Simulation summary

| crystal | space group | functional | result |
|---|---|---|---|
| rhombohedral Ba2CdO2S | R3m | r2SCAN+rVV10 | share of O p in the valence edge 75 % |
| CsCuO | I4/mmm | DFT (r2SCAN) | share of O p in the valence edge 48 %; share of Cu d in the valence edge 48 % |